Computed values

1. Ba3ZrSn2O9 in P-3m1: MACE-MPA-0 (machine-learned potential) unit cell volume (Z = 1) 223.5 Å³
2. rhombohedral Ni2TiSrSb2 in R3m, rhombohedral: MACE-MPA-0 (machine-learned potential) unit cell volume (hexagonal axes, 18 atoms) 390.3 Å³, volume per atom 21.69 Å³
3. Mg4ZnS5 in R3m: vdW-DF2 unit cell volume (hexagonal axes) 694.2 Å³, number of formula units Z 3
4. InAl7N5As3 in Pm: PBEsol cell volume 238.0 Å³, number of formula units Z 1
5. orthorhombic MnGeTe2 in Pmn21, orthorhombic: r²SCAN+rVV10 cell volume V (Z = 2) 230.1 Å³, volume per atom 28.76 Å³
6. Ti2Zn5Ge in Pbam: r2SCAN unit cell volume 233.9 Å³, number of formula units Z 2
7. monoclinic SnGe2Te3 in P21/m, monoclinic: r²SCAN+rVV10 unit cell volume (12 atoms) 362.1 Å³
8. triclinic GaSe2 in P-1, triclinic: rVV10 (remark: doubtful: it relaxed to a cell whose proportions differ from the given one's by over 8%) unit cell volume 158.3 Å³, number of atoms in the cell 6, volume per atom 26.38 Å³
9. hexagonal Cu3Ni2La in P6/mmm, hexagonal: r2SCAN unit cell volume 88.08 Å³, number of atoms in the cell 6, volume per atom 14.68 Å³
10. tetragonal Ni2BaP4: r2SCAN unit cell volume (14 atoms) 245.6 Å³
11. YCoSn3 in Cmmm: r2SCAN unit cell volume 461.2 Å³, number of atoms in the cell 20
12. orthorhombic Ca2SrNa3AsSb2 in Amm2, orthorhombic: HSE06 unit cell volume 512.2 Å³, number of atoms in the cell 18, volume per atom 28.46 Å³
13. hexagonal MoRuCN in P-6m2, hexagonal: PBEsol unit cell volume (8 atoms) 78.95 Å³, volume per atom 9.868 Å³
14. Sc4Ag3Ga in P4/mmm: r2SCAN volume of the conventional unit cell (8 atoms) 157.0 Å³, volume per atom 19.62 Å³
15. trigonal palladium thiophosphate in P-3m1, trigonal: r2SCAN unit cell volume 315.5 Å³, number of formula units Z 1, volume per atom 24.27 Å³
16. rhombohedral BiSbTe3 in R3m, rhombohedral: SevenNet-0+D3(BJ) (machine-learned potential) unit cell volume (hexagonal axes) 486.6 Å³, number of formula units Z 3